First-principles data

r²SCAN gives monoclinic Ta2Nb4Ga3C3 (C2/c) a Fermi-level density of states g(E_F) in the presence of SOC of 0.42 per eV per atom.
r²SCAN+rVV10 predicts that monoclinic Hf2TaSe6 (C2/m) has an ε″ (interband, 3 eV) of 3.7 and an ε″ (interband, 5 eV) of 7.4.
SCAN+rVV10 predicts that orthorhombic Sc2S2Se (Immm) (+1.5% shear, axes [001] and [100]) has a calculated lowest direct bandgap of 1.902 eV.
r²SCAN+rVV10 with HSE06 band edges gives BaZrO3(100) [Pm-3m] on top of InF3(11-20) [R-3c] a VBM of BaZrO3 relative to InF3 of 3.87 eV and a CBM of BaZrO3 relative to InF3 of 2.11 eV.
r²SCAN+rVV10 predicts that orthorhombic YAuSe2 (Pmn21) (absolute temperature 300 K) has a κ_lat of 0.89 W/m-K, a lattice thermal conductivity without isotope scattering of 0.89 W/m-K, a lattice thermal conductivity at a crystallite size of 100 nm of 0.79 W/m-K, a phononic thermal diffusivity of 0.56 mm²/s, an isochoric heat capacity per unit volume of 1.60 MJ/(m³ K) and a heat-capacity-weighted anharmonic phonon linewidth as a percentage of frequency of 4.7.
HSE predicts that ZnGeAs2(100) [I-42d] on top of GaP(100) [F-43m], coincidence cell 2 (remark: not checked against measurements) has a VBM of ZnGeAs2 relative to GaP of 0.55 eV and a CBM of ZnGeAs2 relative to GaP of -0.62 eV.
r²SCAN predicts that orthorhombic BaLu2S4 (Pnma) (absolute temperature 600 K) has a third-order force as a percentage of the second-order force for classical thermal displacements of 25, a Γ_4ph as a percentage of Γ_total for heat-carrying phonons of 8 and a coherence contribution to lattice thermal conductivity in percent of 12.
r²SCAN+rVV10 predicts that amorphous Ga0.12Ge0.26As0.31Se0.31 (remark: a learned potential made the glass; this method failed its lab check; its conductivities tend to be low) has an Allen–Feldman κ at 100 K of 0.181 W/m-K, an Allen–Feldman κ at 150 K of 0.196 W/m-K, an Allen–Feldman κ at 200 K of 0.202 W/m-K, an Allen–Feldman κ at 250 K of 0.205 W/m-K, an Allen–Feldman κ at 400 K of 0.209 W/m-K and an Allen–Feldman κ at 500 K of 0.210 W/m-K.
r²SCAN with HSE06's shift predicts that amorphous SiAlOxNy (Si:Al = 79:21, O:N = 30:70) (remark: a learned potential made the glass) has a calculated optical band gap (Tauc) of 4.836 eV and an index of refraction at 633 nm of 1.904.
LDA gives Ba3TiSe5 (I4/mcm) (remark: doubtful: it includes the strain energy of another functional's geometry) a ΔE_f of -1.76 eV per atom.
r²SCAN+rVV10 gives orthorhombic Cs2TlCuBr4 (Cmcm) a centre of gravity of the occupied Cu 3d states with respect to the top of the valence band of -0.80 eV, a 4p orbital population per Br atom (occupied states) of 5.6 and a centre of gravity of the occupied Br 4p states with respect to the top of the valence band of -2.40 eV.
SevenNet-0+D3(BJ) (machine-learned potential) gives C6H18B3Cl6N3Pb3 (R3c) an elastic constant C44 of 3.67 GPa and a Hill-averaged Poisson ratio of 0.325.
r²SCAN with HSE06 band edges gives a N_{Se} center in monoclinic CuZnGaSe3 (Cm) (2a site (0.16, 0, 0.42), most favorable growth conditions for the defect) a formation energy at the VBM for charge state 0 of 2.44 eV and a formation energy at the VBM for charge state -1 of 2.49 eV.
r²SCAN+U+rVV10 gives monoclinic BiCrBr6 (C2) a cell volume per atom of 31.2 Å³/atom.
r²SCAN+rVV10 predicts that rhombohedral TlAsO3 (R-3) has a conduction-band effective mass of 0.88 m0.
r²SCAN gives tetragonal Sc2CuSi2 (P4/mbm) (using the Sc2AgSi2 cell parameters) a phonon contribution to the basal-plane electrical resistivity at room temperature of 46.92 μΩ·cm, a phonon-limited resistivity along the c axis at room temperature of 51.86 μΩ·cm, an electron-phonon coupling constant λ of 0.598 and a mean free path l_e of conduction electrons at room temperature of 3.771 nm.